Simulation summary

tetragonal Fe2ZnGa5 (P42/m, #84), double counting: fixed, bands: r2scan, kelvin: 600 | r²SCAN+DMFT at 600 K with a fixed double counting (remark: with mostly assumed scattering) | paramagnetic DMFT electronic thermal conductivity at 600 K 4.2 W/m-K